First-principles data

PET-OMAD-S (machine-learned potential) gives CuPt-ordered GaP$_{0.5}$As$_{0.5}$ an absolute entropy at 298.15 K of 60.14 J/(mol K).